Simulation summary

When ThCo2H2 [P6/mmm] is calculated with PET-OMat-S (machine-learned potential), the volume of the unit cell is 56.61 Å³ and the number of atoms in the cell is 5. When Cu2CdTiS4 [I-42m] is calculated with DFT-r2SCAN, the volume of the conventional unit cell is 321.2 Å³ and the number of formula units Z is 2.